Simulation summary

formula & symmetry & functional & density of states at the Fermi energy including spin-orbit interaction [per eV per atom] \\
\hline
Sc$_{3}$Rh$_{4}$Sb & R$\bar{3}$m, rhombohedral & r²SCAN & 0.66 \\